Calculations on Bi2NiO6 (P42/mnm) with HSE06, on the structure from r2SCAN+U, of the electrons alone, at long wavelengths yield a refractive index in HSE06 of 2.485 and a birefringence in HSE06 of 0.074.